DFT results

| compound | system | method | remark | result |
|---|---|---|---|---|
| oxygen replacing nitrogen at the TiN(111)-on-GaN(10-10) interface | areal density 3.03 × 10¹⁴ cm⁻² | r²SCAN | the contact is strongly strained; a lone dopant may differ; an idealized interface; this method failed its lab check on Si and Ge | energy for N-site substitution in the GaN interior with respect to the main interfacial site 2.71 eV; substitutional impurity energy on the nitrogen site in the sixth atomic plane of GaN, referenced to the principal interface site 2.49 eV; ΔE vs. main interface site (N site, 3rd atomic layer of GaN) 1.23 eV; total energy with the impurity replacing N in the first atomic layer of GaN minus that with it at the main interface site 0.00 eV; total energy with the impurity replacing N in the first atomic layer of TiN minus that with it at the main interface site 0.01 eV; ΔE vs. main interface site (N site, 3rd atomic layer of TiN) 0.58 eV |
| H in an interstitial site at the interface between TiGe2(010) and the Ge(001) substrate | areal density 1.24 × 10¹⁴ cm⁻² | HSE | another sort of site lies lower; the contact is strongly strained; an idealized interface; the same calculation in r2SCAN failed its lab check | energy of an interstitial in bulk Ge relative to the main interface site 1.71 eV; total energy with the impurity replacing Ge in the first atomic layer of TiGe2 minus that with it at the main interface site -0.28 eV; ΔE (interface interstitial minus main interface site) 0.00 eV; E_rel of an interstitial in the TiGe2 interior vs. the main interface site 0.41 eV |